With r²SCAN, we obtain for LaMgIn in P-62m a LSPR quality factor −ε′/ε″ (λ = 633 nm) of 0.23, a total solar absorptance of an opaque surface of 40 %, a visible light transmission (VLT) through a 10 nm film of 21 %, a width of the hyperbolic region of 0.00 eV and a ⟨ε_2^inter⟩ (800–2500 nm) of 36.